Formula; Space group; System; Method; Remark; Result
strontium stannate (SrSnO3); Cmcm, No. 63; aluminum at the tin position; r²SCAN with HSE06 band edges; further charges may be stable; emission FWHM at 300 K for electron capture in charge state 0 0.66 eV
O4SnTi; I4_1md, No. 109; antimony at the tin position; r²SCAN with HSE06 band edges; -; emission FWHM at 300 K for hole capture in charge state 0 0.61 eV
MgCd2S3; Imm2; Mg vacancy; r²SCAN with HSE06 band edges; further charges may be stable; emission FWHM at 300 K for electron capture in charge state -1 0.43 eV
Cd2MgO4Zn; Imma, No. 74; oxygen vacancy, crystallographic site 8i, (x, y, z) = (0.23, 0.25, 0.49); r²SCAN with HSE06 band edges; further charges may be stable; emission FWHM at 300 K for hole capture in charge state +1 0.48 eV
2H-molybdenum sulfide selenide; -; fluorine at the selenium position; r²SCAN+rVV10 with HSE06 band edges; -; emission FWHM at 300 K for electron capture in charge state +1 0.31 eV
orthorhombic zinc germanium nitride; -; zinc vacancy; r²SCAN with HSE06 band edges; -; emission FWHM at 300 K for electron capture in charge state -1 0.46 eV
Mg2GaPN4; Pmn21; Li on Mg's site; r²SCAN with HSE06 band edges; further charges may be stable; emission FWHM at 300 K for electron capture in charge state 0 0.55 eV
Al4SnSe7; Pc; In on Sn's site; r²SCAN+rVV10 with HSE06 band edges; -; emission FWHM at 300 K for electron capture in charge state 0 0.50 eV
alpha-quartz SiO2; P3221; Ge on Si's site; r²SCAN with HSE06 band edges; -; emission FWHM at 300 K for hole capture in charge state -2 1.01 eV
Sm2CoScO6; P21/c; interstitial O; r²SCAN with HSE06 band edges; further charges may be stable; emission FWHM at 300 K for hole capture in charge state -2 0.62 eV
Cu2MgSe3SiTe; Cm, No. 8; selenium vacancy, Wyckoff position 2a (0.89, 0, 0.74); r²SCAN with HSE06 band edges; further charges may be stable; emission FWHM at 300 K for electron capture in charge state +2 0.23 eV
Bi6O15P2Zn; C2, No. 5; nitrogen at the oxygen position, multiplicity 4, Wyckoff letter c, fractional position 0.18, 0.69, 0.85; r²SCAN with HSE06 band edges; -; emission FWHM at 300 K for electron capture in charge state 0 0.64 eV